crystal	symmetry	case	functional	result
WNiB2 (112) surface	Pnma	no spin	DFT (r2SCAN)	γ_surf 2.76 J/m^2
B3N2P (100) surface	Imm2	8.3 Å film	rSCAN	E_vac − E_CBM 4.18 eV
NaTiVO4	P21	-	r²SCAN+U	mean atomic volume 10.3 Å3/atom
Cu3AsSe4	I-42m	-	anisotropic Eliashberg theory in PBEsol	superconducting transition temperature from anisotropic Eliashberg theory 0.0 K
Ba-I	-	+2.4% uniaxial strain along [111], other dimensions held	PET-MAD-S 1.6 (machine-learned potential)	energy relative to the unstrained structure 2.058 meV/atom; σ (uniaxial, tension positive) 0.434 GPa
NbMoCN	P3m1	-	DFT (r2SCAN)	softest optical mode frequency at q = 0 (negative if unstable) 195.2 1/cm; phonon resistivity ρph perpendicular to c at T = 300 K 40.70 μΩ·cm; phonon-limited electrical resistivity ρc at 300 K 46.69 μΩ·cm; electron-phonon coupling parameter 0.414; mean free path of electrons at 300 K 5.543 nm
InAlSiO4	P21/c	-	r²SCANh	total magnetic moment per atom 0.00 μ_B/atom
GaAl3O6	R3	-	a calculation of effective masses (r²SCAN on HSE06's structure, without spin-orbit coupling)	average hole effective mass 3.04 m₀; electron DOS mass 0.40 m₀; m*e along the lightest axis 0.40 m₀; largest principal value of the conduction-band effective mass tensor 0.42 m₀; splitting between the lowest and next conduction bands at the conduction band minimum 3.41 eV; hole DOS mass 8.11 m₀